Computed values

* amorphous Si3N4, Ce on Si's site, mean over sites: DFT (r2SCAN) (remark: the same calculation in HSE06 failed its lab check in oxides; a learned potential made the glass) ε(+/0) − E_v 0.06 eV, ε(0/−) − E_v 1.80 eV
* PtGe2Te2Se2 (C2/m): r²SCAN+rVV10 in-plane m_e* 0.11 m_0, electron effective mass m_n* (density of states) 0.12 m_0, N_C (300 K) 1e+18 cm^-3, energy difference between the first and second conduction bands 1.29 eV, hole effective mass m_h* 0.39 m_0, in-plane effective mass of holes 0.34 m_0
* a-Te32Sb28Se21Ge19: r²SCAN+rVV10 (remark: a learned potential made the glass) specific heat capacity in the harmonic approximation at 500 K 0.234 J/g·K, specific heat capacity in the harmonic approximation at 600 K 0.235 J/g·K
* Ta2AlC (R3m), (11-20)-oriented surface, 4.6 Å thick film: hybrid DFT (HSE06) work function 3.83 eV
* Rb3GePSe7 (P-1), Cl_Se, Wyckoff position 2i (0.47, 0.48, 0.7), at the chemical potential limit that most favours the defect: r²SCAN+rVV10 with HSE06 band edges formation energy E_f of the defect with charge +1 for a Fermi level at the top of the valence band 0.18 eV, formation energy E_f of the defect with charge 0 for a Fermi level at the top of the valence band 1.07 eV, formation energy E_f of the defect with charge -1 for a Fermi level at the top of the valence band 2.40 eV
* ZnMnCrS4 (Imma): DFT (r2SCAN) vibrational free energy at 50 K 42 meV/atom, vibrational free energy at 100 K 39 meV/atom, vibrational free energy at 200 K 26 meV/atom, vibrational free energy at 298 K 3 meV/atom, vibrational free energy at 600 K -109 meV/atom, vibrational free energy at 1000 K -315 meV/atom
* Sr2InBiN (P4/mmm): r²SCAN+rVV10 interband part of Im ε(ω) at a photon energy of 0.5 eV 2.9, interband part of Im ε(ω) at a photon energy of 0.75 eV 2.9, interband part of Im ε(ω) at a photon energy of 1 eV 5.8, interband part of Im ε(ω) at a photon energy of 1.25 eV 9.8, interband part of Im ε(ω) at a photon energy of 1.5 eV 17, interband part of Im ε(ω) at a photon energy of 2 eV 21
* PdHgSn (F-43m): DFT (r2SCAN) V/N 22.2 Å³/atom
* ZrFe5O3 (P31m): SevenNet-0 (machine-learned potential) (remark: without LO-TO splitting) maximum zone-center phonon frequency (no LO-TO splitting) 676 cm-1
* CaMgCuGe2 (I-4m2): DFT (r2SCAN) V/N 19.3 Å³/atom
* Au2MgZn (P4/mmm), on the lattice of Au2AgZn: hybrid DFT (HSE06) (remark: doubtful) Fermi velocity averaged over the Fermi surface 12.62 10⁵ m/s
* Ca2Rh4PtSb3 (P-4m2): DFT (r2SCAN) theoretical band gap 0.00 eV
* Mg3Y3CuZnGa (P3), neutral Ga_Y, 27-atom host supercell: hybrid DFT (HSE06) DOS within ~0.4 eV of E_F 0.529 states/eV per atom
* FeAs2(010) covered by K2S(111): r²SCAN+rVV10 interfacial work of separation 0.296 J/m2, minimum atom–atom distance between film and substrate 3.37 Å, potential step due to the interface dipole -1.98 eV
* L11 PtPd: DFT (PBEsol) bulk elastic modulus 250 GPa
* La2NTe (P4/nmm): r²SCAN+rVV10 (remark: metallic, and in good metals electrons carry most of the heat) Pugh's ratio B/G 2.20, longitudinal elastic wave velocity (v_l) 3.94 km/s, transverse sound velocity 2.10 km/s, v_m 2.34 km/s, θ_D 234 K, minimum lattice thermal conductivity 0.51 W/(m·K)